Computed values

Ca2CeO4 (space group Pbam, no. 55) by DFT (r2SCAN) → shear modulus of elasticity 55 GPa, modulus of elasticity 143 GPa
La2CoZnTe (space group P4/mmm) by r²SCAN+rVV10 → shear modulus of elasticity 33.1 GPa, modulus of elasticity 84.6 GPa, Poisson's ratio ν 0.28, ρ 7.03 g/cm³, incompressibility K 63.4 GPa, elastic anisotropy (universal index) 0.48
MgIn6Bi (space group C2/m, no. 12) by DFT (r2SCAN) → shear modulus of elasticity 10.4 GPa, modulus of elasticity 28.5 GPa, Poisson's ratio ν 0.37, ρ 6.67 g/cm³, incompressibility K 36.2 GPa, elastic anisotropy (universal index) 1.1
CsVO(SO4)2 (space group P21/c, no. 14) by DFT (r2SCAN) → shear modulus of elasticity 13.5 GPa, modulus of elasticity 34.3 GPa, Poisson's ratio ν 0.27, ρ 3.18 g/cm³, incompressibility K 23.8 GPa, elastic anisotropy (universal index) 1.0